{"compound": "Rb4CaBr6", "space_group": "R-3c", "method": "r²SCAN+rVV10", "phonon free energy Fph(50 K) [meV atom⁻¹]": 14, "phonon free energy Fph(100 K) [meV atom⁻¹]": 5, "phonon free energy Fph(200 K) [meV atom⁻¹]": -29, "phonon free energy Fph(298 K) [meV atom⁻¹]": -75, "phonon free energy Fph(600 K) [meV atom⁻¹]": -260, "phonon free energy Fph(1000 K) [meV atom⁻¹]": -566}
{"compound": "Sr2CN2F2", "space_group": "P-3m1", "system": "-0.5% uniaxial strain along [1-100]", "method": "hybrid DFT (HSE06)", "theoretical Eg (direct) [eV]": 4.980, "strain-induced change in total energy [meV atom⁻¹]": 0.093, "applied uniaxial stress (σ > 0 for tension) [GPa]": -0.354}
{"compound": "W₅₇Ti₃₅Zn₈ metallic glass (at.%)", "method": "DFT (r2SCAN)", "remark": "a learned potential made the glass; some cells are partly ordered", "harmonic vibrational heat capacity per unit mass at 100 K [J/(g K)]": 0.127, "harmonic vibrational heat capacity per unit mass at 150 K [J/(g K)]": 0.159, "harmonic vibrational heat capacity per unit mass at 200 K [J/(g K)]": 0.173, "harmonic vibrational heat capacity per unit mass at 250 K [J/(g K)]": 0.181, "harmonic vibrational heat capacity per unit mass at 300 K [J/(g K)]": 0.186, "harmonic vibrational heat capacity per unit mass at 400 K [J/(g K)]": 0.190}
{"compound": "Hf2V2C3N", "space_group": "Pmmm", "method": "DFT (LDA)", "theoretical Eg [eV]": 0.00}
{"compound": "CsYCuBr₆", "space_group": "No. 1", "method": "r²SCAN+rVV10", "m* of holes at 11° from the c-axis [m_e]": 2.9, "hole mass along an axis tilted 7° from [1−10] [m_e]": 3.9, "hole mass along an axis tilted 19° from [110] [m_e]": 8.2}
{"compound": "Dy3CuSiSe7", "space_group": "P63", "method": "DFT (r2SCAN)", "remark": "4f levels left out", "linear pressure coefficient of Eg [meV/GPa]": -59.4, "theoretical ∂Eg/∂(ln V) [eV]": 3.54, "bulk modulus of elasticity [GPa]": 59.5}
{"compound": "La₇Sb", "space_group": "No. 225", "method": "DFT (r2SCAN)", "elastic constant C11 [GPa]": 53.4, "elastic constant C12 [GPa]": 23.1, "elastic constant C44 [GPa]": 25.5}
{"compound": "MgHf4N5", "space_group": "I4/m", "method": "DFT (r2SCAN)", "mean Bader charge on magnesium atoms [e]": 1.72, "mean Bader charge on hafnium atoms [e]": 2.11, "mean Bader charge on nitrogen atoms [e]": -2.03}
{"compound": "C₆H₃KN₂O₄", "space_group": "No. 9", "method": "r²SCAN+rVV10 and r²SCAN", "wavenumber of the most intense Raman band [cm-1]": 1433, "percentage contribution of the strongest mode to the total integrated Raman intensity": 19, "scattering efficiency of the most intense Raman band [×10⁻⁹ per cm per sr]": 120, "combined scattering efficiency of all Raman-active modes [×10⁻⁹ per cm per sr]": 630, "isotropic average of the electronic dielectric tensor": 2.65}
{"compound": "Ti₃Ru₂Ga", "space_group": "No. 123", "method": "DFT (PBEsol)", "average volume per atom [A^3/atom]": 14.5}
{"compound": "Ba₃Sb₂O₆", "space_group": "No. 2", "system": "(01-1)-oriented surface, top layer Ba, then O, from the bulk band edges", "method": "hybrid DFT (HSE06)", "surface ionization energy [eV]": 4.01}
{"compound": "CuMg₂AlSe₄", "space_group": "No. 121", "system": "fluorine-for-selenium substitution (F_{Se})", "method": "hybrid DFT (HSE06)", "(1+/0) charge transition level above the VBM [eV]": 2.10, "(1+/0) charge transition level below the CBM [eV]": 0.61, "(0/1-) charge transition level above the VBM [eV]": 2.16, "(0/1-) charge transition level below the CBM [eV]": 0.55}
{"compound": "Fe₂HfSn", "space_group": "No. 225", "method": "DFT (r2SCAN)", "CIE L*": 69, "CIE 1976 a* coordinate": 8, "CIE 1976 b* coordinate": 0.00, "C*": 8}
{"compound": "Ba₂Cu₃AgO₄", "space_group": "No. 12", "method": "optPBE-vdW", "theoretical Eg (direct) [eV]": 1.683}
{"compound": "ferroelectric NaNO₂", "method": "r²SCAN0", "remark": "without LO-TO splitting", "highest-frequency Γ mode without LO–TO splitting [cm-1]": 1456, "lab value": "highest zone-centre phonon 1320 cm⁻¹ (ferroelectric, 298 K, nu1 internal mode, A1; only TO frequencies listed)"}
{"compound": "Sb₂Te(0001) (P-3m1)/MgSe(100) (Fm-3m) interface", "method": "r²SCAN+rVV10", "remark": "this method failed a lab check: work of separation", "interface separation energy [J/m²]": 0.379}
{"compound": "NiAlSi", "space_group": "No. 216", "system": "(331)-oriented surface, no spin", "method": "DFT (r2SCAN)", "surface energy γ [J/m²]": 1.81}
{"compound": "Pt₂Bi₃Te", "space_group": "No. 164", "method": "r²SCAN+rVV10", "theoretical Eg [eV]": 0.00}
{"compound": "ZnBeS₂", "space_group": "No. 122", "system": "at 600 K", "method": "DFT (r2SCAN)", "lattice contribution to the thermal conductivity along a within one grain of size 100 nm [W m⁻¹ K⁻¹]": 4.4, "intragrain lattice thermal conductivity along b for a grain size of 100 nm [W m⁻¹ K⁻¹]": 4.4, "c-axis lattice thermal conductivity of a single 100 nm grain [W m⁻¹ K⁻¹]": 4.1}
{"compound": "monolayer PdSe2 on NbN(100)", "method": "r²SCAN+rVV10", "remark": "the sheet didn't stay whole", "interfacial separation d_int [Å]": 2.618, "WF of the contact [eV]": 3.196, "change in E_vac after adding the 2D layer [eV]": 1.691}
{"compound": "MgCd₃Te₄", "space_group": "No. 121", "method": "r²SCAN+SOC", "intrinsic Seebeck coefficient along the a axis at 900 K [μV K⁻¹]": -518, "Seebeck tensor component Scc at 900 K without doping [μV K⁻¹]": -508}
{"compound": "YPa4S5", "space_group": "I4/m", "method": "DFT (r2SCAN)", "theoretical energy gap including spin-orbit interaction [eV]": 0.00}
{"compound": "VSbF₂", "space_group": "No. 12", "method": "r²SCAN+U+rVV10", "magnetic moment per atom [μ_B/atom]": 0.00}
{"compound": "CuMn₅S₈", "space_group": "No. 216", "method": "DFT (r2SCAN)", "free-carrier plasma energy without interband screening [eV]": 2.14, "lowest volume plasmon energy Ep [eV]": 21.23, "total solar absorptance of an opaque surface [%]": 62, "daylight transmission at 10 nm thickness [%]": 47, "avg. Im ε_inter for λ from 800 to 2500 nm": 11}